Calculated properties

Formula & Symmetry & System & Method & Computed electronic band gap [eV] \\
\hline
CS$_{14}$ & R$\bar{3}$m, no. 166 & ε$_{biax}$ = +3% in the (0001) plane, all other strains zero & BEEF-vdW & 2.62 \\